Computed values

Compound & Space group & Method & Remark & Result \\
\hline
NiZnGe2O6 & C2/c, monoclinic & HSE06 hybrid DFT & without scattering by spins & κph(300 K) along a from HSE06 Boltzmann transport calculations 4.92 W/(m·K); κL along b at 300 K (BTE, HSE06) 5.01 W/(m·K); κL along c at 300 K (HSE06, phonon BTE) 7.12 W/(m·K); Tr(κL)/3 of the isotope-pure crystal at 300 K from the phonon Boltzmann equation with HSE06 6.09 W/(m·K); maximum directional lattice thermal conductivity κ_lat at T = 300 K (BTE with HSE06 force constants) 9.00 W/(m·K) \\
double perovskite MoNiBa2O6 & - & HSE06 hybrid DFT & without scattering by spins & κph(300 K) along a from HSE06 Boltzmann transport calculations 5.81 W/(m·K); κL along b at 300 K (BTE, HSE06) 5.81 W/(m·K); κL along c at 300 K (HSE06, phonon BTE) 5.81 W/(m·K); Tr(κL)/3 of the isotope-pure crystal at 300 K from the phonon Boltzmann equation with HSE06 5.88 W/(m·K); maximum directional lattice thermal conductivity κ_lat at T = 300 K (BTE with HSE06 force constants) 5.81 W/(m·K) \\
Ru2SrO6 & P-31m, trigonal & HSE06 hybrid DFT & without scattering by spins & κph(300 K) along a from HSE06 Boltzmann transport calculations 9.82 W/(m·K); κL along b at 300 K (BTE, HSE06) 9.82 W/(m·K); κL along c at 300 K (HSE06, phonon BTE) 4.10 W/(m·K); Tr(κL)/3 of the isotope-pure crystal at 300 K from the phonon Boltzmann equation with HSE06 8.02 W/(m·K); maximum directional lattice thermal conductivity κ_lat at T = 300 K with the HSE06 hybrid functional 9.82 W/(m·K) \\